DFT results

With r²SCAN, we obtain for Y5PtAg4 (P4/mmm) a L* of 70, a CIELAB a* of 5, a b* coordinate in CIELAB colour space of 10 and a CIELAB chroma of 11.

With r2SCAN with spin–orbit coupling, we obtain for strontium bismuth aluminum oxide (Sr6Bi2Al12O27) (R3) a VB spin splitting of 0.00 meV, a conduction-electron spin splitting of 41 meV and a SOC-induced spin-splitting parameter α (conduction band) of 0.19 eV Å.

With r2SCAN+rVV10, we obtain for the Ta-Cr compound Ta7Cr (I4/mmm) a D(E) averaged from about 0.2 eV below to about 0.2 eV above E_F of 1.180 states/eV per atom.

Calculations on Al3P2As (I-4m2) (+1% (110) biaxial strain) with PBEsol yield a lowest zone-centre optic mode frequency (negative when imaginary) of 102.0 cm⁻¹, an orientation-averaged phonon thermal conductivity at 300 K of 41.12 W/(m K), a 300 K lattice thermal conductivity (LTC) transverse to the c axis of 46.60 W/(m K) and an average lattice thermal conductivity of the isotopically pure crystal at 300 K of 41.12 W/(m K).

With r²SCAN, we obtain for hafnium aluminum silicide (Hf2AlSi3) (Amm2) a D(E_F) with spin-orbit interaction of 0.22 per eV per atom and a cohesive energy with SOC of 5.49 eV per atom.

With r2SCAN+U, we obtain for strontium bismuth vanadium oxide (SrBi6V4O20) (P-1) a G of 30 GPa and a Young's modulus of 76 GPa.

Calculations on RuNiPtTi (F-43m) with PBEsol yield a D(E) averaged from about 0.2 eV below to about 0.2 eV above E_F of 1.445 states/eV per atom, an average Fermi velocity of 1.783 10⁵ m/s, a spin polarization near the Fermi level of -0.13 % and a largest atomic spin magnetic moment of 0.558 μB.

Calculations on the Nb-V-Mo compound Nb6VMo (I4/mmm) with r²SCAN yield a local magnetic moment on V of 1.41 μB.

Calculations on palladium platinum telluride (PdPt5Te12) (C2/m) with r2SCAN+rVV10 yield a Pt–Te nearest-neighbor distance of 2.68 Å and a Pd–Te nearest-neighbor distance of 2.71 Å.

With r²SCAN, we obtain for the Hf-Ti-Ru compound HfTiRu (Imma) a hafnium 5d density of states at the Fermi energy per eV per hafnium atom of 0.70, a titanium 3d density of states at the Fermi energy per eV per titanium atom of 0.82 and a ruthenium 4d density of states at the Fermi energy per eV per ruthenium atom of 0.80.

With rVV10, we obtain for an ultrathin sheet of MoSSe (Pnnm) (number of layers: 3) a cleavage energy of 0.48 J m⁻².

With r²SCAN, we obtain for sodium calcium ruthenium oxide (NaCa2RuO6) (P21/c) a Ru–O nearest-neighbor distance of 1.87 Å, a Na–O nearest-neighbor distance of 2.26 Å and a Ca–O nearest-neighbor distance of 2.30 Å.

With r²SCAN, we obtain for magnesium zinc niobium oxide (Mg30ZnNbO32) (P4/mmm) a volume of 9.4 A^3/atom.

With r2SCAN+rVV10, we obtain for AgLa3GeSe7 (P63) a DOS-weighted average of E − E_VBM over occupied Ge 4s states of -9.45 eV, an occupation n_4p per Ge atom of 2.3, an occupation n_4p per Se atom of 4.6 and a DOS-weighted average of E − E_VBM over occupied Se 4p states of -2.13 eV.

Calculations on YSc5N6 (C2/m) with r²SCAN yield a calculated band gap of 0.38 eV.

Calculations on the Li-Zr-Pt-Ga compound LiZrPtGa (F-43m) (+3% (001) biaxial strain) with optB88-vdW yield an E_strained − E_unstrained of 12.53 meV per atom and an average in-plane stress (tensile positive) of 4.252 GPa.